Simulation summary

Q: What does r²SCAN+rVV10 give for ThTe3 (space group Cmcm)?
A: The convex hull distance ΔE_hull is 9 meV atom⁻¹, the cohesive energy Ec is 4.60 eV atom⁻¹, the calculated density is 7.00 g/cm^3 and the formation energy with SOC is -1.128 eV atom⁻¹.
When ThTe3 (ZrSe3 type, monoclinic, P21/m) is measured, the density is 7.4 g/cm³ (measured density, direct density measurement).

Q: What does r2SCAN give for Mg2O3H3Cl (space group Pnma)?
A: The convex hull distance ΔE_hull is 0.0 meV atom⁻¹, the cohesive energy Ec is 4.22 eV atom⁻¹ and the calculated density is 2.28 g/cm^3.

Q: What does r²SCAN+rVV10 give for SbSiSe3 (space group R-3)?
A: The convex hull distance ΔE_hull is 24 meV atom⁻¹, the cohesive energy Ec is 3.52 eV atom⁻¹, the calculated density is 4.86 g/cm^3 and the formation energy with SOC is -0.369 eV atom⁻¹.

Q: What does r²SCAN+rVV10 give for Rb6ZnTe4 (space group P63mc)?
A: The convex hull distance ΔE_hull is 0.0 meV atom⁻¹, the cohesive energy Ec is 2.65 eV atom⁻¹, the calculated density is 3.87 g/cm^3 and the formation energy with SOC is -1.127 eV atom⁻¹.

Task: estimate the r²SCAN+U result for SnPuCsI6 (space group P312).
Answer: convex hull distance ΔE_hull 13 meV atom⁻¹ and calculated density 4.29 g/cm^3

Task: estimate the r2SCAN result for RhScBa3O6 (space group R-3c).
Answer: convex hull distance ΔE_hull 0.0 meV atom⁻¹, cohesive energy Ec 5.74 eV atom⁻¹ and calculated density 6.44 g/cm^3

Q: What does r2SCAN give for IrAgTeO6 (space group P-31c)?
A: The convex hull distance ΔE_hull is 22 meV atom⁻¹, the cohesive energy Ec is 4.03 eV atom⁻¹, the calculated density is 7.50 g/cm^3 and the formation energy with SOC is -0.780 eV atom⁻¹.

Q: What does r²SCAN+rVV10 give for Al(OH)2I·2H2O (space group C2/c)?
A: The convex hull distance ΔE_hull is 0.0 meV atom⁻¹, the cohesive energy Ec is 3.99 eV atom⁻¹, the calculated density is 2.63 g/cm^3 and the formation energy with SOC is -1.441 eV atom⁻¹.

Q: What does r²SCAN+rVV10 give for RhF5 (space group C2/c)?
A: The convex hull distance ΔE_hull is 39 meV atom⁻¹, the cohesive energy Ec is 3.22 eV atom⁻¹ and the calculated density is 4.43 g/cm^3.
As measured, RhF5 (P21/c) has a density of 3.95 g/cm³ (293 K).

Q: What does r²SCAN+rVV10 give for CaPTe3 (space group P21/c)?
A: The convex hull distance ΔE_hull is 67 meV atom⁻¹, the cohesive energy Ec is 3.36 eV atom⁻¹, the calculated density is 4.91 g/cm^3 and the formation energy with SOC is -0.700 eV atom⁻¹.

Q: What does r2SCAN give for Mg3Cu2Si4O14 (space group C2/c)?
A: The convex hull distance ΔE_hull is 104 meV atom⁻¹, the cohesive energy Ec is 5.53 eV atom⁻¹ and the calculated density is 3.43 g/cm^3.

Task: estimate the r2SCAN result for SrEuHf2O6 (space group Cmmm).
Answer: convex hull distance ΔE_hull 22 meV atom⁻¹, cohesive energy Ec 6.99 eV atom⁻¹, calculated density 8.41 g/cm^3 and formation energy with SOC -3.609 eV atom⁻¹